{"formula": "Nb4NiC2", "sg": "Cmcm", "xc": "r2SCAN", "conventional cell volume (28 atoms) [Å³]": 376.3}
{"formula": "Sn₂Si₃C₅", "sg": "P3m1", "xc": "PBE", "cell volume [Å³]": 128.0, "number of formula units Z": 1}
{"formula": "MgSrSeTe", "sg": "R3m", "xc": "PBEsol", "cell volume V (hexagonal axes) [Å³]": 331.6, "number of formula units Z": 3}
{"formula": "In2AlAs3", "sg": "Cc", "xc": "MACE-MPA-0 (machine-learned potential)", "unit cell volume (Z = 4) [Å³]": 656.5}
{"formula": "zinc tin nitride", "sg": "R3m", "xc": "PBEsol", "volume of the conventional unit cell (hexagonal axes, 12 atoms) [Å³]": 162.3}
{"formula": "BiYS₃", "sg": "Pnma", "xc": "r2SCAN+rVV10", "cell volume V (Z = 4) [Å³]": 461.6}
{"formula": "yttrium orthoscandate", "sg": "R3c", "xc": "r2SCAN", "unit cell volume (hexagonal axes, Z = 6) [Å³]": 384.9, "volume per atom [Å³]": 12.83}
{"formula": "MoNbAl6", "sg": "Cmmm", "xc": "r2SCAN-L", "unit-cell volume [Å³]": 243.6, "number of atoms in the cell": 16, "volume per atom [Å³]": 15.22}
{"formula": "CuScSrTe₃", "sg": "P2₁/m", "xc": "PET-OMat-S (machine-learned potential)", "unit cell volume [Å³]": 351.3, "number of formula units Z": 2}
{"formula": "AlYB₄", "sg": "Cmmm", "xc": "r2SCAN", "volume of the conventional unit cell (24 atoms) [Å³]": 244.8}
{"formula": "CdCuPt₂", "sg": "P4/mmm", "xc": "r2SCAN", "unit-cell volume (Z = 1) [Å³]": 60.64}
{"formula": "ZnFe5O8", "sg": "P2221", "xc": "r2SCAN+U", "volume of the conventional unit cell [Å³]": 299.3, "number of atoms in the cell": 28}
{"formula": "AlCsS₂", "sg": "Fd3̄m", "xc": "PBE", "cell volume [Å³]": 1063, "number of formula units Z": 8}
{"formula": "EuBaCs₂I₆", "sg": "R3", "xc": "PBE", "unit cell volume (hexagonal axes, 30 atoms) [Å³]": 1756, "volume per atom [Å³]": 58.53}
{"formula": "PdHf₂", "sg": "I4/mmm", "xc": "r2SCAN+rVV10", "volume of the unit cell [Å³]": 114.0, "number of atoms in the cell": 6}
{"formula": "RuWTa₂", "sg": "F4̄3m", "xc": "TPSS", "unit cell volume [Å³]": 257.8, "number of formula units Z": 4}